According to r²SCAN, iron rhodium silicide (Fe₆RhSi) (P4/mmm) has a Drude plasma energy ħΩ_p of 5.04 eV, an rms Fermi velocity ⟨v_F²⟩^(1/2) of 4.05 ×10⁵ m/s, a ρ0λ product of 10.5 ×10⁻¹⁶ Ω m², a lowest free-carrier plasma energy of 4.86 eV, a largest principal plasma frequency of 5.37 eV and a product of bulk resistivity and mean free path (ρ0λ) along the optimal axis of 9.74 ×10⁻¹⁶ Ω m². According to r2SCAN+rVV10, Tl₅PSe₄Cl₂ (Amm2) has a formation energy per atom of -0.63 eV/atom. According to r²SCAN, the (10-12) surface plane of aluminum tantalum nitride (AlTaN₂) (P6₃/mmc) has a surface energy σ of 2.71 J m⁻². According to r2SCAN+rVV10, TlH₂I₃ (C2/c) has an average Bader volume of Tl of 34.7 Å3, an average Bader volume of H of 5.7 Å3 and an average Bader volume of I of 46.6 Å3. According to r2SCAN with HSE06 band edges, the Al_{Mg} defect in barium magnesium oxide (BaMgO₂) (Cmcm) has a (0/+1) thermodynamic transition level above the valence band edge of 4.66 eV and a (0/+1) thermodynamic transition level below the conduction band edge of 0.03 eV. At the r²SCAN level, samarium rhenium oxide (Sm₃Re₂O₉) (P-1) shows a single-crystal elastic constant C11 of 257 GPa, a single-crystal elastic constant C12 of 102 GPa, a single-crystal elastic constant C13 of 109 GPa, a single-crystal elastic constant C22 of 197 GPa, a single-crystal elastic constant C23 of 124 GPa and a single-crystal elastic constant C33 of 253 GPa. At the r2SCAN+rVV10 and r2SCAN level, Bi₂TeS₂ (R3m) shows a maximum longitudinal piezoelectric modulus e of 0.76 C m⁻², a largest longitudinal piezoelectric modulus d of 23.3 pC/N, a max. piezo charge constant d (shear mode) of 42.8 pC/N, a magnitude of the hydrostatic piezoelectric strain constant of 16.2 pC/N, a max. longitudinal piezo voltage constant g of 127 mV m/N and a largest electromechanical coupling k_t² of 7.3 %. According to r2SCAN+U, MnP2O6 (C2/c) has a maximum sphere-projected spin moment of 4.21 μB. At the HSE level, BiLaOSe₂(001) surface (P4/nmm) (Se-terminated, with Bi beneath, from the bulk band edges) shows a surface ionisation energy of 5.72 eV. According to r²SCAN, LaY3P4 (Cmmm) has a computed energy band gap of 0.00 eV. According to r2SCAN+rVV10, P6/mmm TaB2(0001) on Fm-3m ThN(111), fit 3 has a W_sep of 4.24 J m⁻², a shortest distance across the interface of 2.55 Å and a ΔΦ (TaB₂ relative to ThN) of 2.55 eV. According to r2SCAN with HSE06 band edges, interstitial Mg in 3C-SiC (F-43m) (in the growth that favours it most) (remark: further charges may be stable) has a defect formation energy at the valence band maximum (q = +2) of 2.30 eV, a defect formation energy at the valence band maximum (q = +1) of 4.36 eV and a defect formation energy at the valence band maximum (q = 0) of 6.55 eV. According to r2SCAN+rVV10, Gd₂Ti₂O₇(100)/InNbO₄(010) has a W_sep of 1.38 J m⁻², a shortest distance across the interface of 2.08 Å and an interfacial dipole shift of 0.148 eV. According to r2SCAN+D3(BJ)+SOC, barium palladium antimonide (BaPdSb₂) (Cmcm) has a computed energy band gap of 0.00 eV. According to r2SCAN+U shifted to the HSE06 gap, lanthanum molybdenum fluoride (LaMo₂F₁₁) (Ibam) has an E_onset (direct absorption, α = 1/μm) of 3.73 eV, a computed absorption threshold measured from the band-gap energy of 0.85 eV, an E_onset (direct absorption, α = 10/μm) of 4.61 eV, an optical absorption coefficient for vertical transitions at a wavelength of 589 nm of 0.00 per μm and an ideal PCE at 0.5 μm absorber thickness (direct transitions only) of 1.1 %. According to r2SCAN+U, GaFeSbO₆ (C2/c) has an onset of opposite-spin states below the top of the valence band of 0.06 eV and an energy separation between the spin-up and spin-down conduction band minima of 1.96 eV. According to GGA-PBEsol, WRh₅ intermetallic (P-62m) has a basal-plane ρλ of 10.39 10⁻¹⁶ Ω m², a ρ0 × λ (∥ c) of 5.127 10⁻¹⁶ Ω m², a Poisson's ratio (Voigt–Reuss–Hill average) of 0.303, a longitudinal sound velocity vl (polycrystalline) of 5.965 km/s, a vt (polycrystal) of 3.173 km/s and an elastic-constant Debye temperature TD of 440.4 K. At the r2SCAN+rVV10 level, Ta₂Si(101)/Ca₃SnO(110) shows a shortest distance across the interface of 2.88 Å and an interfacial dipole shift of 1.94 eV. According to r²SCAN, Sr3Al3Ge2SbO14 (P321) has a ΔE_hull of 0.0 meV/atom, a cohesive energy per atom of 5.65 eV/atom, a D_calc of 4.59 g/cm³ and a DFT+SOC formation energy of -2.765 eV/atom. According to r²SCAN, Y6Ni2N (P21/c) has an electric field gradient (EFG) Vzz at nickel nuclei of 4.83 ×10²¹ V/m², an asymmetry parameter of the electric field gradient at Ni of 0.73, an absolute value of the nuclear quadrupole coupling constant of nickel of 18.9 MHz, a highest nuclear quadrupole resonance frequency of nickel of 10.3 MHz, an electric field gradient (EFG) Vzz at nitrogen nuclei of -0.64 ×10²¹ V/m² and an asymmetry parameter of the electric field gradient at N of 0.27. At the r²SCAN level, ScFeZn₄ intermetallic (F-43m) shows a real permittivity ε′ at 633 nm of -2.6 and an imaginary part of the dielectric function at 633 nm of 22. At the HSE level, the Sr 3d5/2 core level of strontium niobium oxide (Sr₅Nb₄O₁₅) (P-3c1) shows a core-level-to-VBM binding energy difference of 129.29 eV. At the r2SCAN with spin–orbit coupling level, electrons in the conduction band of filled skutterudite Fe₄CeP₁₂ (Im-3) (remark: The undoped crystal's own electrons and holes change the coefficient by 10 μV/K or more up to 10¹⁸ per cm³ at 300 K, up to 10²⁰ at 600 K and up to 10²¹ at 900 K, and the second set's often at heavier doping and lower temperature too. Those values, of which some even have their sign reversed, hang on the gap, and on giving electrons and holes the same relaxation time. r2SCAN usually makes a gap too narrow; The electrons are so heavy that they may hop rather than move in bands, which the calculation assumes) shows a thermoelectric power (TEP) at 600 K with doping of 1e+18 per cubic centimetre of 431 uV/K, a thermoelectric power (TEP) at 600 K with doping of 1e+19 per cubic centimetre of 452 uV/K, a thermoelectric power (TEP) at 600 K with doping of 1e+20 per cubic centimetre of -91 uV/K and a thermoelectric power (TEP) at 600 K with doping of 1e+21 per cubic centimetre of -257 uV/K. At the r²SCAN level, yttrium hydroxide sulfate (Y(SO₄)(OH)) (P2₁/c) shows a ratio of bulk to shear moduli (K/G) of 1.72, a P-wave velocity VP of 5.75 km/s, a shear wave velocity of 3.29 km/s, an average acoustic velocity of 3.65 km/s, a Debye characteristic temperature of 488 K and a κL,min of 1.4 W/m-K. At the r2SCAN+U level, fayalite (ferrous orthosilicate) shows a net spin moment of 0.00 μB per atom. At the r2SCAN+rVV10 level, calcium ferrite-type magnesium aluminum oxide (Pnma) shows a net spin moment of 0.00 μB per atom. According to GGA-PBEsol, LaIrPdGa2 (P4/nmm) has a formation energy per atom of -0.76 eV/atom. At the HSE level, Na2Mg(SO4)2·16H2O (P-1) shows a computed minimum direct band gap of 7.25 eV and a computed Eg (with SOC) of 7.22 eV. At the r²SCAN level, Sc4Ir3Al (P4/mmm) shows a computed Eg (with SOC) of 0.00 eV. According to r2SCAN+rVV10, Imm2 Cu2GeTe3(101) on P63/mmc K3Bi(10-10) (remark: this method failed a lab check: work of separation) has a W_sep of 0.701 J m⁻². According to r²SCAN, Zn2Al2S5 (P21) has an average volume per atom of 20.8 A^3/atom. At the r²SCAN level, zirconium tantalum antimonide (Zr₅TaSb₂) (I4/mcm) shows a single-crystal elastic constant C11 of 215 GPa, a single-crystal elastic constant C12 of 78.3 GPa, a single-crystal elastic constant C13 of 54.3 GPa, a single-crystal elastic constant C33 of 186 GPa, a single-crystal elastic constant C44 of 35.4 GPa and a single-crystal elastic constant C66 of 79.3 GPa.